1. Cu3AsS4 (P-43m): r²SCAN EFG asymmetry parameter η at the S site 0.00, size of the S NMR quadrupolar coupling C_Q 30.9 MHz, S NQR frequency ν_NQR (highest line) 15.5 MHz
2. Cu2CdSiSe3S (Cm): DD-r2SCANH with spin-orbit coupling calculated band gap 1.7 eV